Calculated properties

crystal & symmetry & system & functional & remark & result \\
\hline
trigonal Nb$_3$In$_2$C$_2$ & P$\bar{3}$m1, no. 164 & - & r²SCAN & - & E$_{form}$ -0.50 eV per atom \\
MgCd2PI3 & Pm & - & r2SCAN+rVV10 & - & E$_{form}$ -0.67 eV per atom \\
MgCdZn2TeS3 & Cm & - & r²SCAN & - & electron effective mass m* 0.20 mₑ \\
Co3Al2Ge & Cmmm & - & rev-vdW-DF2 & - & net magnetic moment μ 0.22 μB/atom \\
triclinic C$_{12}$H$_{11}$BrO$_4$ & P$\bar{1}$, no. 2 & - & r2SCAN+rVV10 & - & nearest-neighbour bond length d(C–H) 1.08 Å; nearest-neighbour bond length d(C–O) 1.22 Å; minimum C–C interatomic distance 1.36 Å; nearest-neighbour bond length d(C–Br) 2.02 Å \\
triclinic PbBi$_3$Ge$_5$O$_{14}$(AsO$_4$) & P1, no. 1 & - & HSE06 & - & mean atomic volume 15.7 Å³ per atom \\
YN(100) [Fm$\bar{3}$m]/ZnSe(100) [F$\bar{4}$3m] stack & - & - & r2SCAN+rVV10 & - & work of separation W$_{sep}$ 1.12 J/m^2; shortest interatomic distance across the interface 1.96 Å; interface dipole potential step ΔV -1.57 eV \\
orthorhombic SnSiP & Cmcm, no. 63 & - & HSE06 & - & calculated band gap with SOC 0.00 eV \\
Ti$_5$Al$_2$C$_3$(0001) [R$\bar{3}$m]/Ru(10$\bar{1}$0) [P6$_3$/mmc] stack, coincidence cell 3 & - & - & r2SCAN+rVV10 & - & work of separation W$_{sep}$ 5.44 J/m^2; shortest interatomic distance across the interface 2.49 Å; V$_{CPD}$ -0.225 eV \\
tetragonal BaAu$_2$F$_8$ & I$\bar{4}$, no. 82 & electron transport & HSE06 with spin–orbit coupling & The electrons are so heavy that they may hop rather than move in bands, which the calculation assumes & peak relaxation-time-normalized power factor at 300 K 4.8 ×10¹⁰ W/(m K² s); peak relaxation-time-normalized power factor at 600 K 5.1 ×10¹⁰ W/(m K² s); peak relaxation-time-normalized power factor at 900 K 4.3 ×10¹⁰ W/(m K² s) \\
DyH$_2$(110) [Fm$\bar{3}$m] contact on Ca$_3$Ti$_2$O$_7$(100) [Cmc2$_1$] & - & - & r2SCAN+rVV10 with HSE06 band edges & this method failed a lab check: a barrier's change between two metals on one substrate; 4f levels left out & φ$_{Bn}$ 0.24 eV; φ$_{Bp}$ 3.80 eV \\
FrNiCl3 & P63/mmc & - & r2SCAN+U+rVV10 shifted to the HSE06 gap & - & n$_{⊥c}$ (λ = 589 nm) 1.81; index of refraction along c at a wavelength of 589 nm 1.84 \\
tetragonal LaNiNb$_2$O$_7$F & P4/mmm, no. 123 & - & MS-PBEl & - & hole effective mass m$_h$* harmonically averaged over directions 1.259 mₑ; maximum site-projected spin moment 1.754 μ_B \\
tetragonal YCuAgSi$_2$ & I$\bar{4}$m2, no. 119 & - & r²SCAN & - & volume-specific absorption cross-section σ$_{abs}$/V of a small sphere in H₂O (400–700 nm) 15 μm²/μm³; volume-specific absorption cross-section σ$_{abs}$/V of a small sphere in H₂O (700–1350 nm) 6.4 μm²/μm³ \\
orthorhombic CaTi$_3$O$_7$ & Pnma, no. 62 & - & r²SCAN & - & average LO phonon energy 76 meV \\
orthorhombic TmCuS$_2$ & Pnma, no. 62 & - & r²SCAN & - & root mean square displacement (RMSD) of Tm along the crystallographic a axis at 298 K 0.087 Å; root-mean-square displacement of thulium atoms along b at 298 K 0.082 Å; rms thermal displacement of Tm atoms parallel to c at 298 K 0.092 Å; root mean square displacement (RMSD) of Cu along the crystallographic a axis at 298 K 0.132 Å; root-mean-square displacement of copper atoms along b at 298 K 0.137 Å; rms thermal displacement of Cu atoms parallel to c at 298 K 0.116 Å \\
monoclinic Na$_3$SmDy$_2$Se$_6$ & C2/m, no. 12 & - & HSE06 & 4f levels left out & calculated E$_g$ (direct) 3.07 eV \\
orthorhombic Y$_3$AsS$_2$ & Immm, no. 71 & - & r2SCAN+rVV10 & - & E$_{form}$ -2.23 eV per atom \\
trigonal Cd$_3$Se$_2$Te & P3m1, no. 156 & - & r²SCAN & - & calculated bandgap energy 0.56 eV \\
tetragonal Fe$_2$AuAl & P4mm, no. 99 & - & r²SCAN & - & ⟨V$_{Bader}$⟩(Fe) 13.0 Å^3; ⟨V$_{Bader}$⟩(Au) 21.9 Å^3; ⟨V$_{Bader}$⟩(Al) 7.2 Å^3 \\
monoclinic Zn$_4$V$_2$O$_9$ & P2$_1$, no. 4 & vanadium vacancy, Wyckoff position 2a (0.14, 0.17, 0.0) & r2SCAN with HSE06 band edges & further charges may be stable & zero-phonon line for hole capture in charge state -1 2.09 eV; relaxation energy for hole capture in charge state -1 1.25 eV; luminescence band maximum for radiative capture of a hole by the defect with charge -1 0.84 eV; emission linewidth at 300 K for hole capture by the -1 charge state 0.63 eV \\
orthorhombic Rb$_2$CdZn$_4$As$_4$ & Cmcm, no. 63 & - & HSE06 & - & calculated bandgap energy 0.85 eV \\
melt-quenched amorphous Si$_{0.66}$Zr$_{0.22}$Al$_{0.12}$O$_{0.496}$N$_{0.963}$ & - & - & r2SCAN+rVV10 & a learned potential made the glass & site-averaged Al Born charge 2.80 e; site-averaged N Born charge -2.53 e; site-averaged O Born charge -2.19 e; site-averaged Si Born charge 3.30 e; site-averaged Zr Born charge 4.53 e \\
Sn3GeO8 & Cmmm & temperature: 300 & r²SCAN & - & r2SCAN-BTE phonon thermal conductivity at 300 K, maximised over all directions 36.33 W m⁻¹ K⁻¹; isotopically pure average lattice thermal conductivity at 300 K (r2SCAN, BTE) 31.27 W m⁻¹ K⁻¹; τ$_{4ph}$⁻¹/τ$_{tot}$⁻¹ for heat-carrying modes (r2SCAN-BTE, T = 300 K) 3.7 %; phonon MFP at 50% of cumulative κ$_L$ at 300 K from the Boltzmann transport equation with r2SCAN 71.3 nm; aa component of the lattice thermal conductivity tensor at 300 K (BTE with r2SCAN force constants) 28.85 W m⁻¹ K⁻¹; r2SCAN lattice thermal conductivity κ$_L$ in the b direction at 300 K from the phonon Boltzmann equation 24.77 W m⁻¹ K⁻¹ \\
monoclinic Na$_2$Te$_2$O$_5$ & C2/c, no. 15 & (1 0 0) slab, terminated by O over NaO & r²SCAN & - & position of filled surface states above the valence band edge 0.28 eV; scalar surface stress ½ Tr f (positive if tensile) 0.7 N/m \\
orthorhombic KAg$_2$Cl$_3$ & Cmcm, no. 63 & - & r2SCAN+rVV10 & - & energy above the hull (EAH) 84 meV/atom; cohesive energy 2.99 eV per atom; D$_{calc}$ 3.60 g/cm^3 \\
orthorhombic KAu$_4$Sn$_6$ & Fddd, no. 70 & - & r²SCAN & - & D(E$_F$) 0.29 per eV per atom \\
TGG (Tb$_3$Ga$_5$O$_{12}$) & - & - & HSE06 & 4f levels left out & calculated E$_g$ (direct) 5.25 eV \\
monoclinic Tl$_2$CaUSe$_4$ & P2/m, no. 10 & - & r2SCAN+rVV10 & - & net magnetic moment μ 0.25 μB/atom \\
orthorhombic Hg$_3$ZnSe$_4$ & Amm2, no. 38 & - & Stillinger-Weber (force field) & - & mean atomic volume 26.7 Å³ per atom \\
rhombohedral Ca$_2$N & R$\bar{3}$m, no. 166 & - & revPBE+D3 & - & elastic constant C$_{33}$ 64.3 GPa; elastic constant C$_{44}$ 5.0 GPa; elastic constant C$_{66}$ 38.1 GPa \\
Hf4PtCu & P4/mmm & - & SevenNet-0 (machine-learned potential) & - & bulk modulus B$_0$ 137 GPa \\